Simulation summary

Calculations on NiAl₆Ge₂ [P6̄2m, No. 189] with r2SCAN meta-GGA yield a N_3d(E_F) of Ni in states/(eV·Ni atom) of 0.35, a N_3p(E_F) of Al in states/(eV·Al atom) of 0.23, a N_4s(E_F) of Ge in states/(eV·Ge atom) of 0.10 and a N_4p(E_F) of Ge in states/(eV·Ge atom) of 0.21.

With r2SCAN with HSE06 band edges, we obtain for Zr on Tb's site in Tb2Ti2O5S2 [I4/mmm] (in the growth that favours it most) a formation energy ΔE_f with the Fermi level at the center of the bandgap of -0.34 eV.

Calculations on TaNb₂Ir₃ [P4/mmm, No. 123] with r2SCAN meta-GGA yield a density of states at the Fermi level with spin-orbit coupling of 0.74 per eV per atom and a cohesive energy with SOC of 7.17 eV atom⁻¹.

Calculations on Sc₃AsTe₂ [C2/c, No. 15] with r2SCAN meta-GGA yield a CIELAB lightness L* of 59, a CIELAB a* (+ red, − green) of -2, a yellowness (b*) of -6 and a chroma C* of 6.

Calculations on K₄ScNp₃O₁₂ [C2/m, No. 12] with r2SCAN+U yield an occupation n_5f per Np atom of 3.6, a barycentre of the filled part of the Np 5f band referenced to the valence band edge E_v of -2.12 eV, an occupation n_2p per O atom of 4.7 and a barycentre of the filled part of the O 2p band referenced to the valence band edge E_v of -2.85 eV.

With HSE06 hybrid DFT, we obtain for Ba2SbI [R-3m] a calculated E_gap of 1.6 eV.

Calculations on Cu₄AuZn [P2₁/m, No. 11] with r2SCAN meta-GGA yield a reflectance (λ = 450 nm) of 61 %, a reflectance (λ = 550 nm) of 72 %, a reflectance (λ = 633 nm) of 80 % and a reflectance (λ = 650 nm) of 82 %.

Calculations on Ba₂SrIn₂O₆ [I4/mmm, No. 139] with r2SCAN meta-GGA yield an α_e of 2.04, an electron-polaron binding energy E_b of 97 meV, an electron polaron effective mass of 0.52 mₑ and an average longitudinal optical (LO) phonon energy of 46 meV.

Calculations on interstitial N in MgHgSi2As4 [I-4] with r2SCAN, against HSE06's band edges yield a donor depth below E_c of 1.14 eV, an acceptor ionization energy of 0.69 eV and a depth of the defect's deepest level from the nearer band edge of 0.69 eV.

With r2SCAN meta-GGA, we obtain for Ti2NiC [Cmcm] a mean atoms-in-molecules (AIM) charge on Ti of 1.57 e, a mean atoms-in-molecules (AIM) charge on Ni of -1.17 e and a mean atoms-in-molecules (AIM) charge on C of -1.96 e.

With r2SCAN+rVV10, we obtain for AlSnO₂ [P3̄, No. 147] a mean atomic volume of 15 Å3/atom.

Calculations on La₃Rh₄As₄ [Immm, No. 71] with r2SCAN meta-GGA yield a volume-specific absorption cross-section σ_abs/V of a small sphere in H₂O (400–700 nm) of 13 μm²/μm³ and a volume-specific absorption cross-section σ_abs/V of a small sphere in H₂O (700–1350 nm) of 5.1 μm²/μm³.